First-principles data

1. orthorhombic GdRhGa [#62]: PBE+U (remark: another spin order may be lower) total magnetic moment 7.20 μB per formula unit
2. tetragonal CuIrO4 [#109]: DFT-r2SCAN net moment 0.00 μB per formula unit
3. orthorhombic RbCa23Zr3TaO32 [#42]: r2SCAN0 total spin moment 0.00 μB/formula unit
4. tetragonal Fe5Pt2Pd2Ni [#99]: DFT-PBEsol (remark: another spin order may be lower) magnetic moment 16.15 μB per formula unit
5. cubic Ba2RuZnO6 [#225]: v2-sregTM (remark: not the ground state) total magnetic moment per formula unit 2.00 μB
6. MnAu4 [I4/m]: DFT-r2SCAN magnetic moment per formula unit 4.36 μB
7. cubic MgRh2Ge [#225]: DFT-r2SCAN net magnetic moment 0.00 μB/formula unit
8. orthorhombic ThIrAl [#62]: DFT-PBE magnetic moment per formula unit 0.00 μB
9. NiCrF7 [I4/m]: r2SCAN+U+rVV10 (remark: the magnetic order is undecided) total magnetic moment 3.00 μB/formula unit
10. AlB2-type CrB2: DFT-PBEsol (remark: other calculations of this phase find no net moment) total magnetic moment per formula unit 0.66 μB
11. orthorhombic ZrReFe [#38]: DFT-PBE (remark: other calculations of this phase find no net moment) net moment 1.75 μB per formula unit
12. La2YNi [Pnma]: DFT-r2SCAN (remark: the magnetic order is undecided) net moment 0.3 μB/formula unit
13. trigonal Eu2O2Se [#164]: DFT-PBEsol total magnetic moment 12.00 μB per formula unit
14. monoclinic Ir2Co8Ni [#12]: DFT-PBEsol (remark: another spin order may be lower) magnetic moment 13.37 μB/formula unit
15. rhombohedral Na3Li(CN2)2 [#148]: DFT-r2SCAN total magnetic moment 0.00 μB/formula unit
16. Co2NiPd [P21/m]: EV93 (remark: another spin order may be lower) net magnetic moment per formula unit 4.52 μB
17. trigonal Fe6Ga2GeAsTe6 [#156]: DFT-r2SCAN (remark: the magnetic order is undecided) net moment 14.38 μB per formula unit
18. trigonal YbYI5 [#147]: r2SCAN+rVV10 magnetic moment 0.00 μB/formula unit
19. hexagonal Mn2GeTe3 [#194]: r2SCAN+rVV10 total magnetic moment 0.00 μB per formula unit
20. tetragonal LaPt2Si2 [#129]: DFT-r2SCAN magnetic moment 0.00 μB per formula unit
21. D03 Fe3Al: revTPSS net magnetic moment 5.98 μB/formula unit
22. tetragonal SrAgGe3 [#107]: DFT-r2SCAN total magnetic moment 0.00 μB/formula unit
23. Fe2CoPt [Pmmm]: DFT (LDA) (remark: another spin order may be lower) net magnetic moment 6.58 μB/formula unit
24. tetragonal Rb2AmP4O12 [#82]: DFT-r2SCAN magnetic moment per formula unit 7.00 μB